First-principles data

Nb3CrSe6 (P6322) was studied in PET-OMat-S (machine-learned potential), where its unit cell volume (20 atoms) equals 408.7 Å³.
In2GaAlP4 (R3m) was studied in PET-MAD-S 1.6+D3(BJ) (machine-learned potential), where its unit cell volume (hexagonal axes) equals 543.8 Å³ and its number of formula units Z equals 3.
Na2Pa2PuSe6 (C2/m) was studied in r²SCAN+rVV10, where its unit cell volume equals 627.9 Å³ and its number of atoms in the cell equals 22.
Within PET-OMat-S (machine-learned potential), CoBiS (Pmn21) is found to have a unit cell volume (Z = 2) of 110.3 Å³.
lithium tetraborate (Li2B4O7) (I41cd) was studied in B3LYP, where its unit cell volume equals 992.2 Å³ and its number of atoms in the cell equals 104.
BeZnSe2 (P-4m2) was studied in r²SCAN+D4, where its unit cell volume (4 atoms) equals 78.61 Å³.
Pb2SSe (P2/m) was studied in PET-MAD-S 1.6 (machine-learned potential), where its unit cell volume equals 337.6 Å³ and its number of formula units Z equals 3.
Within PET-OMat-S (machine-learned potential), NbMoCo (Ima2) is found to have a unit cell volume (Z = 4) of 178.0 Å³ and a volume per atom of 14.83 Å³.
Sn4Se3S (Pm-3m) was studied in r2SCAN meta-GGA, where its unit cell volume equals 211.5 Å³, its number of formula units Z equals 1 and its volume per atom equals 26.44 Å³.
Pt3IrGe2Si2 (Pm) was studied in DFT (PBEsol), where its unit cell volume (8 atoms) equals 122.2 Å³.
Within SG4, Y6Zn2Al3In (I4mm) is found to have a unit cell volume of 551.4 Å³ and a number of atoms in the cell of 24.
TaNi3 (Pmmn) was studied in DFT (PBEsol), where its unit cell volume (8 atoms) equals 95.07 Å³ and its volume per atom equals 11.88 Å³.
Within DFT (PBEsol), Cs2RbIrF6 (I4/m) is found to have a unit cell volume (Z = 2) of 393.6 Å³.
Tl2NiInF6 (Fm-3m) was studied in r²SCAN+U, where its unit cell volume (40 atoms) equals 627.6 Å³.
ordered LiBa0.5Ca0.5As (P-3m1) was studied in HSE06 hybrid DFT, where its unit cell volume (6 atoms) equals 141.4 Å³ and its volume per atom equals 23.57 Å³.
α-quartz SiO2 (P3221) was studied in BKS (force field), where its unit cell volume (9 atoms) equals 114.5 Å³.
Within MACE-MPA-0 (machine-learned potential), Sn7Se5Te2 (R-3m) is found to have a unit cell volume (hexagonal axes) of 1217 Å³, a number of formula units Z of 3 and a volume per atom of 28.98 Å³.
Within DFT (PBEsol), Sn4SiC3 (R3m) is found to have a unit cell volume (hexagonal axes) of 410.8 Å³, a number of atoms in the cell of 24 and a volume per atom of 17.11 Å³.
Hf2TiS3Se2Te (Cm) was studied in optB88-vdW, where its unit cell volume (18 atoms) equals 432.4 Å³ and its volume per atom equals 24.02 Å³.
HfNbCN (R3m) was studied in RPBE, where its unit cell volume (hexagonal axes) equals 141.8 Å³, its number of atoms in the cell equals 12 and its volume per atom equals 11.82 Å³.
Within HSE06 hybrid DFT, Nb2ZnC (P63/mmc) is found to have a unit cell volume of 115.8 Å³ and a number of formula units Z of 2.
Within DFT (PBE), yttrium orthoferrite (YFeO3) (Pm-3m) is found to have a unit cell volume of 53.74 Å³ and a number of atoms in the cell of 5.
Within DFT (PBE), cubic CaTiO3 (Pm-3m) is found to have a unit cell volume (5 atoms) of 58.72 Å³ and a volume per atom of 11.74 Å³.
Hf2V2C3N (C2/m) was studied in DFT (PBEsol), where its unit cell volume equals 164.8 Å³, its number of formula units Z equals 2 and its volume per atom equals 10.30 Å³.